Computed values

1. VCuBe4 intermetallic [P-3m1, #164]: LDA cell volume (12 atoms) 106.1 Å³
2. Zr2Nb2AlGa intermetallic [Cmcm, #63]: PBEsol unit cell volume 448.3 Å³, number of formula units Z 4, volume per atom 18.68 Å³
3. radium barium bromide (RaBaBr4) [P21/m, #11]: r²SCAN+rVV10 volume of the unit cell 417.0 Å³, number of atoms in the cell 12, volume per atom 34.75 Å³
4. C2H8Br2N2Zn [Ima2, #46]: r²SCAN+rVV10 unit cell volume (120 atoms) 1336 Å³
5. clinobarylite (BaBe2Si2O7): r2SCAN conventional cell volume (Z = 2) 268.1 Å³
6. Zr4V2CN5 [P3m1, #156]: r2SCAN volume of the unit cell (Z = 1) 132.5 Å³
7. Li3SbO3 [R-3, #148]: r2SCAN unit cell volume (hexagonal axes) 543.5 Å³, number of atoms in the cell 42
8. Cs5LiMgPb2 intermetallic [I-4m2, #119]: r2SCAN cell volume 1120 Å³, number of formula units Z 2
9. Na2CdTiF8 [Cmmm]: r2SCAN cell volume V (24 atoms) 336.0 Å³
10. cesium manganese telluride (CsMnTe2) [I-4m2, #119]: r²SCAN+rVV10 cell volume (Z = 2) 294.2 Å³
11. Cu2NiPd4 [C2/m]: EAM (force field) volume of the conventional unit cell (Z = 2) 190.2 Å³, volume per atom 13.59 Å³
12. Sc2ZrIr intermetallic [Pnma, #62]: r2SCAN volume of the conventional unit cell (Z = 4) 346.6 Å³
13. Al4PAs3 [Pmm2, #25]: SevenNet-l3i5 (machine-learned potential) volume of the unit cell 181.7 Å³, number of atoms in the cell 8
14. BaSO4 [I-4, #82]: r2SCAN unit cell volume 172.4 Å³, number of atoms in the cell 12
15. Tb12Re5C15 [P-62m]: r2SCAN unit-cell volume 511.4 Å³, number of atoms in the cell 32, volume per atom 15.98 Å³
16. Mg4Nb2O9 [P-3c1]: r2SCAN unit-cell volume 322.8 Å³, number of formula units Z 2
17. calcium zinc oxide (CaZn2O3) [Immm, #71]: r2SCAN volume of the unit cell 137.7 Å³, number of formula units Z 2
18. Ba3SrPt8Ge2Sb6 [Fmm2]: PBEsol cell volume 1810 Å³, number of formula units Z 4, volume per atom 22.63 Å³
19. calcium magnesium arsenide (CaMg2As2) [P-3m1, #164]: PBEsol cell volume (5 atoms) 114.7 Å³
20. KHf20Ta6C24Se4 [P2/m, #10]: r2SCAN volume of the conventional unit cell 751.3 Å³, number of atoms in the cell 55, volume per atom 13.66 Å³
21. diamond-cubic Ge [Fd-3m, #227]: SevenNet-0 (machine-learned potential) volume of the unit cell (8 atoms) 190.2 Å³, volume per atom 23.77 Å³
22. HfZr intermetallic [Pm-3m, #221]: PBE conventional cell volume 45.36 Å³, number of atoms in the cell 2
23. cadmium zinc telluride (CdZnTe2) [Pna21, #33]: r2SCAN unit-cell volume (16 atoms) 507.7 Å³
24. tantalum titanium carbide (TaTiC) [Cm, #8]: r²SCAN+SOC unit cell volume (18 atoms) 241.1 Å³, volume per atom 13.39 Å³